Computed values

Within HSE06, orthorhombic InGa4Sb5 (Imm2, #44) is found to have a calculated minimum direct band gap of 0.53 eV, a calculated E_gap with SO coupling of 0.31 eV, a mass per unit volume of 5.53 g/cc and an energy relative to competing phases of 8 meV atom⁻¹. Within HSE06, monoclinic CsLiScBr5 (C2/c, #15) is found to have a calculated minimum direct band gap of 4.27 eV, a calculated E_gap with SO coupling of 4.13 eV and a calculated min. direct gap (incl. SOC) of 4.13 eV. monoclinic YSc3O6 (P2_1/m, #11) was studied in HSE06, where its calculated minimum direct band gap equals 4.27 eV and its calculated E_gap with SO coupling equals 4.27 eV. cubic ZrPdSn (F-43m, #216) was studied in r2SCAN, where its calculated minimum direct band gap equals 1.27 eV and its calculated E_gap with SO coupling equals 0.53 eV. triclinic V4O3F9 (P1, #1) was studied in HSE06, where its calculated minimum direct band gap equals 3.02 eV. Within HSE06, triclinic Tl3B3S10 (P-1, #2) is found to have a calculated minimum direct band gap of 2.80 eV, a calculated E_gap with SO coupling of 2.58 eV and a calculated min. direct gap (incl. SOC) of 2.66 eV. Y(NO3)3 (P21/c) was studied in HSE06, where its calculated minimum direct band gap equals 5.36 eV. Within HSE06, orthorhombic RbGdCdSe3 (Cmcm, #63) is found to have a calculated minimum direct band gap of 3.00 eV.